{"formula": "Cu2ZnGeTe4", "sg": "I-4", "case": "holes", "xc": "HSE06 + spin-orbit coupling", "Seebeck coefficient (1e+18 cm⁻³ doping, 600 K) [uV/K]": 222, "Seebeck coefficient (1e+19 cm⁻³ doping, 600 K) [uV/K]": 312, "Seebeck coefficient (1e+20 cm⁻³ doping, 600 K) [uV/K]": 147, "Seebeck coefficient (1e+21 cm⁻³ doping, 600 K) [uV/K]": 55}
{"formula": "CaSb4Te7", "sg": "P-3m1", "case": "conduction-band electrons", "xc": "HSE06 + spin-orbit coupling", "Seebeck coefficient (1e+19 cm⁻³ doping, 600 K) [uV/K]": -141, "Seebeck coefficient (1e+20 cm⁻³ doping, 600 K) [uV/K]": -49}